Calculated properties

rhombohedral HgCd₃S₃Se (R3m, rhombohedral) by PET-OMAD-S (machine-learned potential) => elastic constant C44 13.60 GPa, Poisson's ratio (Hill average) 0.374, longitudinal speed of sound in a polycrystal 3.696 km/s, transverse speed of sound in a polycrystal 1.660 km/s, elastic Debye temperature 188.9 K
LiNpRh2 (P4/mmm) by r2SCAN meta-GGA => states at the Fermi level per eV per atom of its element (Np 6d) 0.41, states at the Fermi level per eV per atom of its element (Np 5f) 1.03, states at the Fermi level per eV per atom of its element (Rh 4d) 0.34
tetragonal Sc₂Rh₅B₂As (P4/mbm, tetragonal) by r2SCAN meta-GGA => plasma frequency 3.69 eV, rms Fermi velocity 5.48 ×10⁵ m/s, resistivity times mean free path 20.9 ×10⁻¹⁶ Ω m², lowest plasma frequency 1.96 eV, highest plasma frequency 5.77 eV, resistivity times mean free path along best axis 8.82 ×10⁻¹⁶ Ω m²
Ga₂O₃–In₂O₃–SnO₂ glass (28.2 mol% Ga₂O₃, 24.4 mol% In₂O₃, 47.3 mol% SnO₂) by r2SCAN+rVV10 (remark: a learned potential made the glass; this method failed its lab check; its conductivities tend to be low) => Allen-Feldman thermal conductivity (600 K) 0.907 W/(m K)
monoclinic Cu₅Sn₂S₇ (C2, monoclinic), (201̄) surface plane, terminated by Cu over S and, on the other side, terminated by S over Cu and S by r2SCAN meta-GGA => mean surface energy 0.49 J/m², mean tensile surface stress averaged over directions -0.1 N/m
orthorhombic LaZn₂AlGe (Imm2, orthorhombic) by DFT (PBEsol) => formation energy -0.49 eV per atom
tetragonal BYNO (I4/m, tetragonal) by r2SCAN meta-GGA => mean phonon frequency (Ba) 93 cm-1, mean phonon frequency (Y) 205 cm-1, mean phonon frequency (Nb) 250 cm-1, mean phonon frequency (O) 358 cm-1
orthorhombic Np₂ClF₆ (Immm, orthorhombic) by r2SCAN+U => field gradient Vzz (Cl) 7.78 ×10²¹ V/m², field gradient's asymmetry (Cl) 0.48, quadrupole coupling size (Cl) 15.4 MHz, highest NQR line (Cl) 7.96 MHz
tetragonal Ba₃CaN₂O (P4/mmm, tetragonal) by SevenNet-0 (machine-learned potential) (remark: doubtful: the cell is unstable against strain in DFT) => bulk modulus 55 GPa
orthorhombic Sr₄CoNbO₈ (Cmmm, orthorhombic) by r2SCAN+U => highest phonon frequency 846 cm-1, mean phonon frequency 317 cm-1, Debye temperature of the mean phonon frequency 608 K, widest phonon gap 21 cm-1, zero point energy 58.9 meV/atom, isochoric specific heat at 298 K 0.446 J/(g K)
tetragonal Ga₄GeSb₂Se (I4̄2m, tetragonal) by r2SCAN + spin-orbit coupling (remark: The undoped crystal's own electrons and holes change the coefficient by 10 μV/K or more up to 10¹⁹ per cm³ at 600 K and up to 10¹⁹ at 900 K, and the second set's often at heavier doping and lower temperature too. Those values, of which some even have their sign reversed, hang on the gap, and on giving electrons and holes the same relaxation time. r2SCAN usually makes a gap too narrow. HSE06 gives these bands a gap of 0.58 eV) => undoped Seebeck coefficient (300 K) -294 μV/K, undoped Seebeck coefficient (600 K) -171 μV/K, undoped Seebeck coefficient (900 K) -124 μV/K
full-Heusler ScPd₂Sn by r2SCAN+rVV10 => shear modulus 39 GPa, Young's modulus 108 GPa
tetragonal Mg₂Ir₂In (P4/mbm, tetragonal) by r2SCAN meta-GGA => permittivity at 633 nm (ε1) 10, permittivity at 633 nm (ε2) 26
tetragonal Ni₂VGa (I4/mmm, tetragonal) by r2SCAN meta-GGA => resistivity times mean free path along worst axis 21.9 ×10⁻¹⁶ Ω m²
hexagonal Zr₃Rh₂CuAl₃ (P6̄2m, hexagonal) by r2SCAN meta-GGA => shear modulus 67.3 GPa, Young's modulus 176 GPa, Poisson ratio 0.31, density 6.79 g/cm³, hydrostatic bulk modulus 150 GPa, universal anisotropy index 1.0
BaSrPd2Tl4 (Amm2) by r2SCAN meta-GGA => volume 26.8 Å³ per atom
tetragonal NiRh₃Zn₄ (P4/mmm, tetragonal) by r2SCAN meta-GGA => bulk modulus 189 GPa
triclinic Er₂Cu(SO₄)₂(TeO₃)₂ (P1̄, triclinic) by r2SCAN meta-GGA => net moment without 4f moments 0.00 μB per formula unit
C9H7ClN2 (P-1) by r2SCAN+rVV10 => electron density of states mass 10 m_e, effective density of conduction states at 300 K 8.1e+20 per cm³, distance to the next conduction band 0.12 eV, hole mass 3.9 m_e, hole density of states mass 10 m_e, effective density of valence states at 300 K 8.1e+20 per cm³
cubic TiRe₂Al (Fm3̄m, cubic), (110) surface plane by r2SCAN meta-GGA => work function 4.27 eV
orthorhombic MgCu₅Zn₂ (Immm, orthorhombic) by r2SCAN meta-GGA => quadrupole coupling size (Zn) 13.0 MHz, highest NQR line (Zn) 3.83 MHz
MnGa3 (Pm-3m), double counting: fixed, bands: pbesol, kelvin: 600 by PBEsol+DMFT at 600 K with a fixed double counting => magnetic ions' share of the states at the poorer edge of the gap by DMFT, taken as 0 if there is no gap or a wide band sets it 0.00 %, mean lasting moment of the Mn atoms by DMFT 3.26 μB
CaZnAl (Pnma) by r2SCAN meta-GGA => volume 21.4 Å³ per atom
monoclinic ZnTi(BO₃)₂ (P2₁/c, monoclinic), Be atom occupying a B lattice site (BeB) by r2SCAN with HSE06 band edges => transition level above valence band (0/-1) 1.03 eV, transition level below conduction band (0/-1) 3.35 eV